DFT results

Task: estimate the DFT-r2SCAN result for Ga2ScY2 (C2/m, no. 12).
Answer: incompressibility 66 GPa

Task: estimate the DFT-r2SCAN result for Ba3MoN4 (Pbca, no. 61).
Answer: incompressibility 50 GPa

Q: What does DFT-r2SCAN give for Ni2Ti3Zr2 (C2/m, no. 12)?
A: The incompressibility is 129 GPa.

Q: What does MACE-MPA-0 (machine-learned potential) give for MgHgSn2As4 (I-4)?
A: The incompressibility is 46 GPa.

Task: estimate the DFT-r2SCAN result for ordered W0.5Mo0.5 (Imma, no. 74).
Answer: incompressibility 297 GPa

Task: estimate the DFT-r2SCAN result for Ba2AuSn (P4/mmm).
Answer: incompressibility 32 GPa

Task: estimate the DFT-PBEsol result for CoMn (P4/mmm, no. 123).
Answer: incompressibility 231 GPa

Q: What does DFT-r2SCAN give for GaAlO2 (R-3m)?
A: The incompressibility is 177 GPa.

Q: What does r2SCAN+U give for InO6Sr2W (P21/c, no. 14)?
A: The incompressibility is 158 GPa.

Q: What does DFT-r2SCAN give for Ag3F7In (Cm, no. 8)?
A: The incompressibility is 63 GPa.

Task: estimate the r2SCAN+U result for MoO12W4 (P1, no. 1).
Answer: incompressibility 170 GPa

Q: What does DFT-r2SCAN give for Ga2BP3N8 (R3)?
A: The incompressibility is 242 GPa.

Q: What does r2SCAN+rVV10 give for AgSb4Se7 (P-3m1, no. 164)?
A: The incompressibility is 39 GPa.

Task: estimate the PET-OMat-S (machine-learned potential) result for NbWMo2Si8 (Pmmm).
Answer: incompressibility 197 GPa

Q: What does PET-OMat-S (machine-learned potential) give for CrRu6Sn (P4/mmm, no. 123)?
A: The incompressibility is 234 GPa.

Q: What does r2SCAN+rVV10 give for BiPSr3 (Pnma, no. 62)?
A: The incompressibility is 35 GPa.